Simulation summary

crystal & space group & system & theory & remark & result \\
\hline
Ba2RhCu & R3m & - & r2SCAN+rVV10 & - & field gradient Vzz (Rh) 6.37 ×10²¹ V/m²; field gradient's asymmetry (Rh) 0.00; field gradient Vzz (Cu) 5.57 ×10²¹ V/m²; field gradient's asymmetry (Cu) 0.00; quadrupole coupling size (Cu) 29.6 MHz; highest NQR line (Cu) 14.8 MHz \\
rubidium rhenium chloride (RbReCl$_{4}$) & Cmcm, #63 & - & r2SCAN+rVV10 & - & electron mass (along c) 5.4 m_e; electron mass (along a) 7.6 m_e \\
CaTiS3 & Pnma & - & r2SCAN+SOC & The undoped crystal's own electrons and holes change the coefficient by 10 μV/K or more up to 10¹⁸ per cm³ at 600 K and up to 10¹⁹ at 900 K, and the second set's often at heavier doping and lower temperature too. Those values, of which some even have their sign reversed, hang on the gap, and on giving electrons and holes the same relaxation time. r2SCAN usually makes a gap too narrow. HSE06 gives these bands a gap of 1.00 eV & undoped conductivity over relaxation time (300 K) 8.7e-05 ×10¹⁸ per Ω m s; undoped conductivity over relaxation time (600 K) 0.046 ×10¹⁸ per Ω m s; undoped conductivity over relaxation time (900 K) 0.48 ×10¹⁸ per Ω m s \\
InGeSe3 & P-31m & - & r2SCAN+rVV10 & - & mean Bader basin volume (In) 17.3 Å³; mean Bader basin volume (Ge) 16.3 Å³; mean Bader basin volume (Se) 31.5 Å³ \\
barium iron oxide (Ba$_{2}$Fe$_{7}$O$_{18}$) & P-1, #2 & - & r2SCAN+U & - & mean Bader charge (Ba) 1.69 e; mean Bader charge (Fe) 1.98 e; mean Bader charge (O) -0.96 e \\
K$_{2}$Os$_{3}$O$_{5}$Cl$_{7}$ & C2/c, #15 & - & r²SCAN & - & states at the Fermi level 0.094 per eV per atom \\
cesium lanthanum plutonium telluride (Cs$_{3}$LaPu$_{2}$Te$_{6}$) & C2/m, #12 & - & r2SCAN+rVV10 & - & field gradient Vzz (La) 2.86 ×10²¹ V/m²; field gradient's asymmetry (La) 0.09; quadrupole coupling size (La) 14.2 MHz; highest NQR line (La) 3.05 MHz \\
Mg-Cr-Pd compound MgCrPd$_{14}$ & P4/mmm, #123 & - & r²SCAN & - & magnetisation 0.11 T; spin polarisation at Fermi level 32 % \\
V2O3(SeO4)2 & C2/c & Si on V's site & HSE06 & - & transition level above valence band (0/-1) 3.22 eV; transition level below conduction band (0/-1) 0.52 eV \\
cesium barium calcium fluoride (Cs$_{4}$BaCa$_{3}$F$_{12}$) & Im-3m, #229 & - & r²SCAN & - & field gradient Vzz (Cs) 4.62 ×10²¹ V/m²; field gradient's asymmetry (Cs) 0.00; quadrupole coupling size (Cs) 0.383 MHz; highest NQR line (Cs) 0.082 MHz; field gradient Vzz (Ba) 0.00 ×10²¹ V/m²; field gradient Vzz (Ca) -3.41 ×10²¹ V/m² \\
B2 YIn & Pm-3m & - & r²SCAN & - & plasma energy 3.7 eV; root mean square Fermi speed 0.56 ×10⁶ m/s; states of both spins at Fermi level 0.45 per eV per atom; electron phonon coupling lambda 0.26; transport electron phonon coupling 0.37; phonon energy below which half of the transport coupling lies 8.7 meV \\
thortveitite-type Sc2Ge2O7 & C2/m & interstitial H & HSE06 & The perfect crystal gains by a distortion that a defect or a carrier set off in another calculation, so it is probably unstable at 0 K, and these numbers are for the undistorted form & transition level above valence band (+1/-1) 4.47 eV; transition level below conduction band (+1/-1) 1.87 eV \\
scandium tantalum iron phosphide (Sc$_{4}$TaFe$_{19}$P$_{12}$) & Pm, #6 & - & r²SCAN & - & magnetisation 0.098 T; spin polarisation at Fermi level -10 % \\
Sn5S4Te & C2/m & - & PET-OMAD-S (machine-learned potential) & - & shear modulus (Hill average) 25.07 GPa; Young's modulus (Hill average) 64.88 GPa; Poisson's ratio (Hill average) 0.294; longitudinal speed of sound in a polycrystal 3.902 km/s; transverse speed of sound in a polycrystal 2.108 km/s; elastic Debye temperature 239.6 K \\
LaTiSbO$_{6}$ & P-1, #2 & - & r²SCAN & - & energy of formation -2.84 eV/atom \\
SnSiSe$_{4}$ & P-42c, #112 & mobile holes (h⁺) & r2SCAN+SOC & The undoped crystal's own electrons and holes change the coefficient by 10 μV/K or more up to 10¹⁸ per cm³ at 600 K and up to 10¹⁹ at 900 K, and the second set's often at heavier doping and lower temperature too. Those values, of which some even have their sign reversed, hang on the gap, and on giving electrons and holes the same relaxation time. r2SCAN usually makes a gap too narrow. HSE06 gives these bands a gap of 1.22 eV & Seebeck coefficient at 300 K (doping 1e+18 per cm³) 681 μV/K; Seebeck coefficient at 300 K (doping 1e+19 per cm³) 483 μV/K; Seebeck coefficient at 300 K (doping 1e+20 per cm³) 289 μV/K; Seebeck coefficient at 300 K (doping 1e+21 per cm³) 113 μV/K \\
Mg2CoV2O8 & Cmce & at 600 K & r2SCAN+U & - & frequency below which heat is carried in 100 nm grains (50%) 89 cm-1; frequency below which heat is carried in 100 nm grains (90%) 264 cm-1 \\
huntite-type neodymium gallium borate & - & at 600 K & r²SCAN & - & median free path (heat carriers) 5.0 nm; median speed (heat carriers) 2.7 km/s; median lifetime (heat carriers) 1.7 ps \\
Mg-Pd-Zn compound Mg$_{8}$PdZn$_{3}$ & P2, #3 & - & r²SCAN & - & plasma frequency 4.16 eV; rms Fermi velocity 6.07 ×10⁵ m/s; resistivity times mean free path 19.2 ×10⁻¹⁶ Ω m²; lowest plasma frequency 3.12 eV; highest plasma frequency 4.71 eV; resistivity times mean free path along best axis 15.7 ×10⁻¹⁶ Ω m² \\
NaCaUCl6 & P-31c & - & r2SCAN+U & - & electrons per atom (filled shells, U 6d) 1.6; electrons per atom (filled shells, U 5f) 3.2; band centre from the valence band top (filled shells, U 5f) -0.07 eV; electrons per atom (filled shells, Cl 3p) 5.6; band centre from the valence band top (filled shells, Cl 3p) -4.09 eV \\
a-Al$_{0.63}$Mg$_{0.21}$Zr$_{0.16}$O$_{x}$ & - & - & r2SCAN+rVV10 & a learned potential made the glass & Cahill-Pohl minimum thermal conductivity at 300 K 1.3 W/(m K); Cahill-Pohl minimum thermal conductivity at high temperature 1.7 W/(m K); longitudinal speed of sound 7.17 km/s; transverse speed of sound 3.97 km/s \\
YbAl$_{2}$Si$_{2}$O$_{8}$ & P-3c1, #165 & - & r²SCAN & - & states at the Fermi level 0.14 per eV per atom \\
RbBaCO3F & P-6m2 & - & PBEsol & without LO-TO splitting & top optical phonon 1403 cm-1 \\
ZnGeO3 & Amm2 & - & r²SCAN & - & distance to the next valence band 0.89 eV \\